Calculated properties

DFT-r2SCAN run on LaVN2 (space group C2) finished: C46 = 2.2 GPa
DFT-r2SCAN run on Sr₂VN₃ (strontium vanadium nitride) (space group C2/c) finished: highest polar longitudinal optical phonon frequency = 964 cm^-1
DFT-r2SCAN run on AgPdTeO₆ (space group P3̄1c) finished: average Bader charge of Ag = 1.15 e, average Bader charge of Pd = 1.53 e, average Bader charge of Te = 3.33 e, average Bader charge of O = -1.00 e
r²SCAN+rVV10 run on PbAl₂I₂Br₆ (space group C2/m) finished: energy above the convex hull = 30 meV per atom, atomization energy per atom = 3.11 eV atom⁻¹, theoretical density = 4.18 g/cm³, E_form (SOC) = -1.043 eV atom⁻¹
r²SCAN+SOC run on K₂PtBr₄ (potassium platinum bromide) (space group P4/mmm) (remark: The undoped crystal's own electrons and holes change the coefficient by 10 μV/K or more up to 10¹⁸ per cm³ at 900 K, and the second set's often at heavier doping and lower temperature too. Those values hang on the gap, and on giving electrons and holes the same relaxation time. r2SCAN usually makes a gap too narrow. HSE06 gives these bands a gap of 2.53 eV) finished: thermoelectric power of the undoped crystal parallel to the a axis at 900 K = -883 μV/K, thermoelectric power of the undoped crystal parallel to the c axis at 900 K = 542 μV/K
r²SCAN+rVV10 run on LiAuBr₄ (lithium gold bromide) (space group P2₁/c) finished: average QTAIM atomic volume of Li = 4.0 Å³, average QTAIM atomic volume of Au = 20.2 Å³, average QTAIM atomic volume of Br = 33.5 Å³
DFT-r2SCAN run on Zr₄Co₂AsP (space group Pm) finished: calculated energy gap = 0.00 eV
MS2 run on Cu3Au-type PdCu₃, -3% uniaxial strain along [111] finished: DOS near EF (about ±0.2 eV) = 0.351 states/eV per atom, average vF = 7.030 10⁵ m/s
r²SCAN shifted to the HSE06 gap run on Li₃Bi₂PuSe₆ (lithium bismuth plutonium selenide) (space group C2/m) finished: refractive index n for 589 nm light polarised almost normal to the a–b plane = 2.97, refractive index at 589 nm in a direction 10° from the a axis = 3.09, refractive index at 589 nm in a direction 10° from the b axis = 3.10
r²SCAN+rVV10 run on K2Na3LiI6 (space group C2/m) finished: calculated direct band gap with SOC = 4.09 eV
DFT-r2SCAN run on WFe₂Al intermetallic (space group P4/mmm), (110) surface, 8.1 Å film finished: calculated energy gap = 0.00 eV
DD-RSH-CAM run on cubic Sc2O3 (space group Ia-3), interstitial Ru (remark: further charges may be stable) finished: full width at half maximum of the emission band at 300 K for hole capture at charge +1 = 0.80 eV
DFT-HSE06 run on chalcopyrite CuGaSe₂, +2.25% biaxial strain in the (110) plane, other dimensions held finished: calculated direct band gap = 1.204 eV, ΔE vs. the undeformed cell = 10.26 meV per atom, average in-plane stress (tensile positive) = 3.139 GPa [observed: unstrained CuGaSe2 (I-42d): band gap = 1.63 eV]
r²SCAN+rVV10 run on KNaGa₂I₄ (potassium sodium gallium iodide) (space group P2/m) finished: electron effective mass m* = 0.46 m_e
r²SCAN+rVV10 run on HfSe2S (space group P21/m) finished: energy above the convex hull = 0.0 meV per atom, atomization energy per atom = 5.06 eV atom⁻¹, theoretical density = 6.86 g/cm³, E_form (SOC) = -1.266 eV atom⁻¹
r²SCAN with HSE06's shift run on a-SnZnZrWOx (Sn:Zn:Zr:W = 54:23:14:9) (remark: a learned potential made the glass) finished: calculated E_Tauc = 3.223 eV, index of refraction at 633 nm = 2.067
r²SCAN+SOC run on Pd2As (space group Cmc21) (remark: The undoped crystal's own electrons and holes change the coefficient by 10 μV/K or more up to 10²¹ per cm³ at 300 K, up to 10²¹ at 600 K and up to 10²¹ at 900 K, and the second set's often at heavier doping and lower temperature too. Those values, of which some even have their sign reversed, hang on the overlap, and on giving electrons and holes the same relaxation time. r2SCAN can close a real gap. HSE06 gives these bands no gap) finished: σcc/τ at zero doping and T = 300 K = 150 ×10¹⁸ per Ω m s, σcc/τ at zero doping and T = 600 K = 160 ×10¹⁸ per Ω m s, σcc/τ at zero doping and T = 900 K = 170 ×10¹⁸ per Ω m s
rVV10 run on ZnAsS₃ (space group C2/m), +1.5% biaxial strain in the (001) plane, other dimensions held finished: frequency of the lowest Γ-point optical mode (negative values denote imaginary frequencies) = 28.89 cm^-1
DFT-r2SCAN run on HfZrC (hafnium zirconium carbide) (space group C2/m) finished: B0 = 130 GPa
r²SCAN+rVV10 shifted to the HSE06 gap run on GdPoCl (space group P4/nmm) finished: calculated absorption threshold measured from the band-gap energy = 0.35 eV, threshold energy for direct absorption of 10 per micrometer = 1.80 eV, α at 589 nm (direct transitions only) = 8.5 per μm, ideal solar cell efficiency for a 0.5 μm thick absorber with direct absorption only = 22.9 %
DFT-r2SCAN run on Nd2MgIr2 (space group Immm) finished: V/N = 22.4 Å^3/atom
r²SCAN+U run on BaNiF₆ (barium nickel fluoride) (space group R3̄m) finished: Pugh's ductility index (B/G) = 2.33, longitudinal acoustic velocity = 4.40 km/s, transverse elastic wave velocity vt = 2.30 km/s, average elastic wave velocity vm = 2.57 km/s, TD = 322 K, minimum lattice thermal conductivity = 0.88 W/(m·K)
r²SCAN+rVV10 run on I4/mcm Co2B(101) on Pmna PdP2O6(210) finished: shortest nearest-neighbor distance across the interface = 1.46 Å, interface dipole potential step ΔV = -3.67 eV
r²SCAN+rVV10 run on CsIn2Bi2 (space group I4/mmm) finished: indium 5s density of states at the Fermi energy per eV per indium atom = 0.15, indium 5p density of states at the Fermi energy per eV per indium atom = 0.10, bismuth 6s density of states at the Fermi energy per eV per bismuth atom = 0.009, bismuth 6p density of states at the Fermi energy per eV per bismuth atom = 0.13
DFT-r2SCAN run on Ta2BAs (space group P63/mmc) finished: Drude plasma frequency = 2.96 eV, vF,rms = 4.87 ×10⁵ m/s, ρλ = 29.7 ×10⁻¹⁶ Ω m², ωp,min = 2.80 eV, plasma frequency along the direction where it is highest = 3.27 eV, best-axis ρλ = 29.6 ×10⁻¹⁶ Ω m²
DFT-r2SCAN run on palmierite-type K₂Sr(SO₄)₂ finished: average Bader charge of K = 0.89 e, average Bader charge of Sr = 1.72 e, average Bader charge of S = 4.07 e, average Bader charge of O = -1.45 e
r²SCAN+rVV10 run on amorphous silicon zirconium oxide (Zr/(Si+Zr) = 0.39) (remark: a learned potential made the glass) finished: k_min(300 K) in the Cahill-Pohl model = 0.96 W/(m·K), κ_min (Cahill-Pohl, high-T limit) = 1.1 W/(m·K), longitudinal sound velocity = 5.24 km/s, S-wave velocity = 3.00 km/s
DFT-r2SCAN run on ErIr3B2 (space group P6/mmm) finished: real part of the relative permittivity at 633 nm = 8.1, dielectric loss factor ε″ at 633 nm wavelength = 16
r²SCAN+D4 run on L12 FeNi3 (space group Pm-3m) finished: total magnetic moment per atom = 1.32 μB per atom [observed: saturation moment per atom = 1.2 μB (Cu3Au type, 0 K, ordered state)]
DFT-r2SCAN run on Zn2GeS4 (space group I-42m) finished: formation energy = -0.73 eV atom⁻¹
r²SCANh run on Mn₂ZnAl₆Sb₆Te₃ (space group R3) finished: calculated energy gap = 2.12 eV
DFT-HSE06 run on c-Zr₃N₄ (space group I4̄3d), Sm_Zr defect (remark: 4f levels left out) finished: ε(-/0) − Ev = 0.00 eV, Ec − ε(-/0) = 1.56 eV